Computed values

crystal, symmetry, method, result, observed
tetragonal Zr2TaC3, "I4/mmm, tetragonal", r2SCAN, modulus of elasticity in shear 201 GPa; elastic modulus 481 GPa; Poisson's ratio ν 0.19; volumetric mass density 8.96 g/cm³; bulk modulus (K) 263 GPa; universal elastic anisotropy index 0.03, -
hexagonal WO3, "P63, hexagonal", r2SCAN, modulus of elasticity in shear 49 GPa; elastic modulus 111 GPa, -
orthorhombic La3YGe2C, "Immm, orthorhombic", r2SCAN, modulus of elasticity in shear 38.9 GPa; elastic modulus 97.2 GPa; Poisson's ratio ν 0.25; volumetric mass density 5.71 g/cm³; bulk modulus (K) 64.0 GPa; universal elastic anisotropy index 0.39, -
monoclinic La5B2O2N4, "C2/m, monoclinic", r2SCAN, modulus of elasticity in shear 73.5 GPa; elastic modulus 187 GPa; Poisson's ratio ν 0.27; volumetric mass density 6.75 g/cm³; bulk modulus (K) 135 GPa; universal elastic anisotropy index 0.11, -
triclinic C12H18MnO14S2, "P-1, triclinic", r2SCAN+U+rVV10, modulus of elasticity in shear 9.4 GPa; elastic modulus 24.5 GPa; Poisson's ratio ν 0.31; volumetric mass density 1.86 g/cm³; bulk modulus (K) 15.9 GPa; universal elastic anisotropy index 5.7, -
tetragonal Cd2OSe, "I-42d, tetragonal", r2SCAN, modulus of elasticity in shear 15.5 GPa; elastic modulus 43.4 GPa; Poisson's ratio ν 0.40; volumetric mass density 6.16 g/cm³; bulk modulus (K) 75.1 GPa; universal elastic anisotropy index 2.0, -
monoclinic Ta3VRu, "C2/m, monoclinic", r2SCAN, modulus of elasticity in shear 85.3 GPa; elastic modulus 227 GPa; Poisson's ratio ν 0.33; volumetric mass density 14.3 g/cm³; bulk modulus (K) 223 GPa; universal elastic anisotropy index 0.05, -
DyCoC2, Amm2, r2SCAN, modulus of elasticity in shear 105 GPa; elastic modulus 264 GPa; Poisson's ratio ν 0.26; volumetric mass density 8.61 g/cm³; bulk modulus (K) 175 GPa; universal elastic anisotropy index 0.42, -
hexagonal Nb4C2BiS, "P-6m2, hexagonal", r2SCAN, modulus of elasticity in shear 64.8 GPa; elastic modulus 172 GPa; Poisson's ratio ν 0.33; volumetric mass density 8.65 g/cm³; bulk modulus (K) 165 GPa; universal elastic anisotropy index 0.05, -
rhombohedral Ca3MgTcO6, "R-3c, rhombohedral", r2SCAN, modulus of elasticity in shear 67 GPa; elastic modulus 170 GPa, -
tetragonal Gd2Te3, "P-4m2, tetragonal", r2SCAN, modulus of elasticity in shear 31 GPa; elastic modulus 77 GPa, -
tetragonal CrIrSbO6, "P42nm, tetragonal", r2SCAN+U, modulus of elasticity in shear 108 GPa; elastic modulus 281 GPa; Poisson's ratio ν 0.31; volumetric mass density 7.90 g/cm³; bulk modulus (K) 238 GPa; universal elastic anisotropy index 1.9, -
Lu2AsTe, R-3m, r2SCAN+rVV10, modulus of elasticity in shear 52 GPa; elastic modulus 128 GPa, -
triclinic C12H20N14Ni, "P-1, triclinic", r2SCAN+rVV10, modulus of elasticity in shear 8.7 GPa; elastic modulus 22.9 GPa; Poisson's ratio ν 0.31; volumetric mass density 1.78 g/cm³; bulk modulus (K) 18.0 GPa; universal elastic anisotropy index 4.8, -
orthorhombic Hf3NiO, "Cmcm, orthorhombic", r2SCAN, modulus of elasticity in shear 87 GPa; elastic modulus 225 GPa, -
monoclinic CuF2, -, r2SCAN, modulus of elasticity in shear 30.6 GPa; elastic modulus 81.8 GPa; Poisson's ratio ν 0.34; volumetric mass density 4.90 g/cm³; bulk modulus (K) 80.3 GPa; universal elastic anisotropy index 2.5, density = 4.85 g/cm³
tetragonal La2Ni3ZnGa4, "P-4m2, tetragonal", r2SCAN, modulus of elasticity in shear 24.4 GPa; elastic modulus 67.7 GPa; Poisson's ratio ν 0.39; volumetric mass density 7.41 g/cm³; bulk modulus (K) 100 GPa; universal elastic anisotropy index 3.0, -
tetragonal La2VRh3As4, "P-4m2, tetragonal", r2SCAN, modulus of elasticity in shear 52.0 GPa; elastic modulus 137 GPa; Poisson's ratio ν 0.32; volumetric mass density 8.21 g/cm³; bulk modulus (K) 128 GPa; universal elastic anisotropy index 0.12, -
V3FeAs4, Pm, r2SCAN, modulus of elasticity in shear 66.2 GPa; elastic modulus 162 GPa; Poisson's ratio ν 0.22; volumetric mass density 6.61 g/cm³; bulk modulus (K) 96.6 GPa; universal elastic anisotropy index 1.3, -
Ti3CS, P63mc, r2SCAN, modulus of elasticity in shear 81 GPa; elastic modulus 208 GPa, -
Ga2TeS2, I41md, r2SCAN+rVV10, modulus of elasticity in shear 23.8 GPa; elastic modulus 57.4 GPa; Poisson's ratio ν 0.21; volumetric mass density 4.34 g/cm³; bulk modulus (K) 32.7 GPa; universal elastic anisotropy index 0.11, -
orthorhombic WRh2Pt, "Amm2, orthorhombic", r2SCAN, modulus of elasticity in shear 125 GPa; elastic modulus 330 GPa; Poisson's ratio ν 0.32; volumetric mass density 16.8 g/cm³; bulk modulus (K) 308 GPa; universal elastic anisotropy index 0.11, -
cubic Ir4Zn3Al, "Im-3m, cubic", r2SCAN, modulus of elasticity in shear 112 GPa; elastic modulus 290 GPa, -
monoclinic V4W5Mo2, "C2/m, monoclinic", r2SCAN, modulus of elasticity in shear 99 GPa; elastic modulus 265 GPa, -
rhombohedral Y8CP3Te4, "R-3m, rhombohedral", r2SCAN+rVV10, modulus of elasticity in shear 54.5 GPa; elastic modulus 134 GPa; Poisson's ratio ν 0.23; volumetric mass density 5.54 g/cm³; bulk modulus (K) 81.6 GPa; universal elastic anisotropy index 0.50, -
CaBiO3, R3, r2SCAN, modulus of elasticity in shear 47.5 GPa; elastic modulus 124 GPa; Poisson's ratio ν 0.30; volumetric mass density 6.64 g/cm³; bulk modulus (K) 99.4 GPa; universal elastic anisotropy index 0.21, -
orthorhombic Ni5In, "Cmmm, orthorhombic", r2SCAN, modulus of elasticity in shear 76.8 GPa; elastic modulus 202 GPa; Poisson's ratio ν 0.31; volumetric mass density 9.46 g/cm³; bulk modulus (K) 181 GPa; universal elastic anisotropy index 0.98, -
melanothallite (Cu2OCl2), -, r2SCAN, modulus of elasticity in shear 13.6 GPa; elastic modulus 36.6 GPa; Poisson's ratio ν 0.35; volumetric mass density 4.03 g/cm³; bulk modulus (K) 30.3 GPa; universal elastic anisotropy index 8.0, density = 4080 kg/m³
LaY2Au3, P4/mmm, r2SCAN, modulus of elasticity in shear 27.0 GPa; elastic modulus 73.3 GPa; Poisson's ratio ν 0.36; volumetric mass density 10.4 g/cm³; bulk modulus (K) 86.3 GPa; universal elastic anisotropy index 0.06, -
trigonal Ti3Se2S4, "P3m1, trigonal", r2SCAN+D4, modulus of elasticity in shear 26 GPa; elastic modulus 62 GPa, -
LaHf2Co2, I4/mmm, r2SCAN, modulus of elasticity in shear 30.4 GPa; elastic modulus 83.5 GPa; Poisson's ratio ν 0.37; volumetric mass density 10.3 g/cm³; bulk modulus (K) 109 GPa; universal elastic anisotropy index 1.0, -
trigonal YSiBO5, "P31, trigonal", r2SCAN, modulus of elasticity in shear 84.8 GPa; elastic modulus 218 GPa; Poisson's ratio ν 0.29; volumetric mass density 4.12 g/cm³; bulk modulus (K) 170 GPa; universal elastic anisotropy index 0.01, -